crystal	space group	system	functional	result
ordered SrPt₂In₀.₅Ga₁.₅	P4̄m2	-	r2SCAN	imaginary part of the interband dielectric function at 0.5 eV 79; imaginary part of the interband dielectric function at 0.75 eV 63; imaginary part of the interband dielectric function at 1 eV 36; imaginary part of the interband dielectric function at 1.25 eV 25; imaginary part of the interband dielectric function at 1.5 eV 19; imaginary part of the interband dielectric function at 2 eV 13
AgP2	P21/c	electrons	HSE06+SOC	thermopower S with 1e+18 carriers/cm³ at 600 K -557 μV K⁻¹; thermopower S with 1e+19 carriers/cm³ at 600 K -362 μV K⁻¹; thermopower S with 1e+20 carriers/cm³ at 600 K -193 μV K⁻¹; thermopower S with 1e+21 carriers/cm³ at 600 K -105 μV K⁻¹
Na3TlAs2	Ibam	-	r2SCAN+rVV10	hole effective mass along [010] 1.1 m0; hole effective mass along a 1.2 m0; mh* along c 1.6 m0
Hf5AgSn3	P63/mcm	-	r2SCAN	density of states at the Fermi level 0.62 per eV per atom